DFT results

Ba₂ScRhO₆ in Fm3̄m, cubic was studied in DFT (r2SCAN), where its interband contribution to ε_2 at 0.5 eV equals 2.1, its interband contribution to ε_2 at 0.75 eV equals 0.33, its interband contribution to ε_2 at 1 eV equals 0.42, its interband contribution to ε_2 at 1.25 eV equals 2.4, its interband contribution to ε_2 at 1.5 eV equals 3.9 and its interband contribution to ε_2 at 2 eV equals 3.9. Sc₄Rh₅In in P4/mmm, tetragonal was studied in DFT (r2SCAN), where its interband contribution to ε_2 at 3 eV equals 8.1 and its interband contribution to ε_2 at 5 eV equals 13. Mg₃Ir₂PdIn₃ in P6̄2m, hexagonal was studied in DFT (r2SCAN), where its interband contribution to ε_2 at 3 eV equals 12 and its interband contribution to ε_2 at 5 eV equals 6.2. ZrNb3Sn2C2 in P3m1 was studied in DFT (r2SCAN), where its interband contribution to ε_2 at 3 eV equals 16 and its interband contribution to ε_2 at 5 eV equals 13. La₂MgNi₄Sn₃ in P4̄m2, tetragonal was studied in DFT (r2SCAN), where its interband contribution to ε_2 at 0.5 eV equals 81, its interband contribution to ε_2 at 0.75 eV equals 35, its interband contribution to ε_2 at 1 eV equals 21, its interband contribution to ε_2 at 1.25 eV equals 19, its interband contribution to ε_2 at 1.5 eV equals 18 and its interband contribution to ε_2 at 2 eV equals 12. HfZrRh in P4/mmm, tetragonal was studied in DFT (r2SCAN), where its interband contribution to ε_2 at 0.5 eV equals 75, its interband contribution to ε_2 at 0.75 eV equals 47, its interband contribution to ε_2 at 1 eV equals 29, its interband contribution to ε_2 at 1.25 eV equals 23, its interband contribution to ε_2 at 1.5 eV equals 24 and its interband contribution to ε_2 at 2 eV equals 26. Within DFT (r2SCAN), LaPd₄Al₆ in P6̄m2, hexagonal is found to have an interband contribution to ε_2 at 0.5 eV of 80, an interband contribution to ε_2 at 0.75 eV of 69, an interband contribution to ε_2 at 1 eV of 35, an interband contribution to ε_2 at 1.25 eV of 29, an interband contribution to ε_2 at 1.5 eV of 18 and an interband contribution to ε_2 at 2 eV of 16. HfNb3Sn2C2 in P3m1 was studied in DFT (r2SCAN), where its interband contribution to ε_2 at 3 eV equals 16 and its interband contribution to ε_2 at 5 eV equals 12. Within DFT (r2SCAN), Y₂Co₃Ge in P6₃/mmc, hexagonal is found to have an interband contribution to ε_2 at 0.5 eV of 31, an interband contribution to ε_2 at 0.75 eV of 38, an interband contribution to ε_2 at 1 eV of 35, an interband contribution to ε_2 at 1.25 eV of 33, an interband contribution to ε_2 at 1.5 eV of 32 and an interband contribution to ε_2 at 2 eV of 24. Within DFT (r2SCAN), LaNiAs2 in P4/nmm is found to have an interband contribution to ε_2 at 3 eV of 7.7 and an interband contribution to ε_2 at 5 eV of 6.9. LaCoRuSi₂ in I4̄m2, tetragonal was studied in DFT (r2SCAN), where its interband contribution to ε_2 at 3 eV equals 10 and its interband contribution to ε_2 at 5 eV equals 7.7. Within DFT (r2SCAN), La₃Pt₄Ga₄ in Immm, orthorhombic is found to have an interband contribution to ε_2 at 3 eV of 14 and an interband contribution to ε_2 at 5 eV of 7.4. Sr₂ZnAs in Amm2, orthorhombic was studied in r²SCAN+rVV10, where its interband contribution to ε_2 at 0.5 eV equals 4.1, its interband contribution to ε_2 at 0.75 eV equals 4.7, its interband contribution to ε_2 at 1 eV equals 4.9, its interband contribution to ε_2 at 1.25 eV equals 4.0, its interband contribution to ε_2 at 1.5 eV equals 4.7 and its interband contribution to ε_2 at 2 eV equals 11. Within DFT (r2SCAN), MgPdAu in P6₃/mmc, hexagonal is found to have an interband contribution to ε_2 at 3 eV of 7.7 and an interband contribution to ε_2 at 5 eV of 4.5. Ti₈Al₂C₃N₃ in P3̄m1, trigonal was studied in DFT (r2SCAN), where its interband contribution to ε_2 at 0.5 eV equals 61, its interband contribution to ε_2 at 0.75 eV equals 43, its interband contribution to ε_2 at 1 eV equals 35, its interband contribution to ε_2 at 1.25 eV equals 24, its interband contribution to ε_2 at 1.5 eV equals 27 and its interband contribution to ε_2 at 2 eV equals 24. Zr2PdSb3 in P-4m2 was studied in DFT (r2SCAN), where its interband contribution to ε_2 at 3 eV equals 15 and its interband contribution to ε_2 at 5 eV equals 10.